Simulation summary

Formula; Symmetry; Case; Method; Sommerfeld constant [mJ/(mol K²)]
CoNi₅S₈; F4̄3m; uniaxial strain ∥ [110]: +0.8%; PBEsol+DMFT; 22.89
NbIr₄Al₅; P4/mmm; (110) slab, 4.2 Å thin film; PBEsol+DMFT; 11.00